Simulation summary

compound & space group & method & result \\
\hline
SrPd2SbAs & I4/mmm & DFT-r2SCAN & EFG tensor eigenvalue V$_{zz}$ for Sr -0.03 ×10²¹ V/m²; EFG tensor eigenvalue V$_{zz}$ for Sb 11.3 ×10²¹ V/m²; EFG asymmetry parameter η at the Sb site 0.00; absolute value of eQV_zz/h at the antimony nucleus 148 MHz; highest nuclear quadrupole resonance frequency of antimony 44.3 MHz; EFG tensor eigenvalue V$_{zz}$ for As -11.3 ×10²¹ V/m² \\
Li2TlAsBr6 & R-3 & r²SCAN+rVV10 & EFG tensor eigenvalue V$_{zz}$ for As 0.22 ×10²¹ V/m²; EFG asymmetry parameter η at the As site 0.00; absolute value of eQV_zz/h at the arsenic nucleus 1.67 MHz; highest nuclear quadrupole resonance frequency of arsenic 0.835 MHz; EFG tensor eigenvalue V$_{zz}$ for Br 27.5 ×10²¹ V/m²; EFG asymmetry parameter η at the Br site 0.13 \\
La$_6$Mg$_2$CoRu & Fm$\bar{3}$m, cubic & DFT-r2SCAN & EFG tensor eigenvalue V$_{zz}$ for La 10.9 ×10²¹ V/m²; EFG asymmetry parameter η at the La site 0.00; absolute value of eQV_zz/h at the lanthanum nucleus 54.2 MHz; highest nuclear quadrupole resonance frequency of lanthanum 11.6 MHz; EFG tensor eigenvalue V$_{zz}$ for Mg 0.00 ×10²¹ V/m² \\
Cu$_3$Mn(PO$_4$)$_4$ & Pm, monoclinic & r²SCAN+U & EFG tensor eigenvalue V$_{zz}$ for Mn 1.29 ×10²¹ V/m²; EFG asymmetry parameter η at the Mn site 0.33; absolute value of eQV_zz/h at the manganese nucleus 10.3 MHz; highest nuclear quadrupole resonance frequency of manganese 3.02 MHz \\
NiAu$_5$In$_4$ & C2/m, monoclinic & DFT-r2SCAN & EFG tensor eigenvalue V$_{zz}$ for Ni -0.87 ×10²¹ V/m²; absolute value of eQV_zz/h at the nickel nucleus 3.41 MHz; highest nuclear quadrupole resonance frequency of nickel 1.74 MHz \\
CaMn$_2$Bi$_2$ & P$\bar{3}$m1, trigonal & r²SCAN+rVV10 & EFG tensor eigenvalue V$_{zz}$ for Ca -0.119 ×10²¹ V/m²; EFG asymmetry parameter η at the Ca site 0.00; absolute value of eQV_zz/h at the calcium nucleus 0.118 MHz; highest nuclear quadrupole resonance frequency of calcium 0.025 MHz; EFG tensor eigenvalue V$_{zz}$ for Mn -1.21 ×10²¹ V/m²; EFG asymmetry parameter η at the Mn site 0.00 \\
Y$_2$NiRhO$_6$ & C2/m, monoclinic & r²SCAN+U & EFG tensor eigenvalue V$_{zz}$ for Rh -17.3 ×10²¹ V/m²; EFG asymmetry parameter η at the Rh site 0.40 \\
Sr$_2$Au$_5$Sb$_3$ & Ibam, orthorhombic & r²SCAN+rVV10 & EFG tensor eigenvalue V$_{zz}$ for Sr 1.49 ×10²¹ V/m²; EFG asymmetry parameter η at the Sr site 0.59; absolute value of eQV_zz/h at the strontium nucleus 11.0 MHz; highest nuclear quadrupole resonance frequency of strontium 1.78 MHz \\
Rb$_8$O$_3$Cl$_2$ & C2/m, monoclinic & r²SCAN+rVV10 & EFG tensor eigenvalue V$_{zz}$ for Cl 0.42 ×10²¹ V/m²; EFG asymmetry parameter η at the Cl site 0.56; absolute value of eQV_zz/h at the chlorine nucleus 0.820 MHz; highest nuclear quadrupole resonance frequency of chlorine 0.431 MHz \\
SrPbBi$_2$TiNb$_2$O$_{12}$ & I4mm, tetragonal & DFT-r2SCAN & EFG tensor eigenvalue V$_{zz}$ for Sr 0.88 ×10²¹ V/m²; EFG asymmetry parameter η at the Sr site 0.00; absolute value of eQV_zz/h at the strontium nucleus 6.48 MHz; highest nuclear quadrupole resonance frequency of strontium 1.08 MHz; EFG tensor eigenvalue V$_{zz}$ for Pb 5.16 ×10²¹ V/m²; EFG asymmetry parameter η at the Pb site 0.00 \\
Cs$_2$K$_2$Au$_2$O & C2/m, monoclinic & DFT-r2SCAN & EFG tensor eigenvalue V$_{zz}$ for Cs -13.1 ×10²¹ V/m²; EFG asymmetry parameter η at the Cs site 0.96; absolute value of eQV_zz/h at the cesium nucleus 1.09 MHz; highest nuclear quadrupole resonance frequency of cesium 0.209 MHz; EFG tensor eigenvalue V$_{zz}$ for K -5.38 ×10²¹ V/m²; EFG asymmetry parameter η at the K site 0.04 \\
ScCoSn$_3$ & Cmmm, orthorhombic & DFT-r2SCAN & EFG tensor eigenvalue V$_{zz}$ for Sc 1.34 ×10²¹ V/m²; EFG asymmetry parameter η at the Sc site 0.40; absolute value of eQV_zz/h at the scandium nucleus 7.12 MHz; highest nuclear quadrupole resonance frequency of scandium 1.50 MHz; EFG tensor eigenvalue V$_{zz}$ for Co -2.05 ×10²¹ V/m²; EFG asymmetry parameter η at the Co site 0.11 \\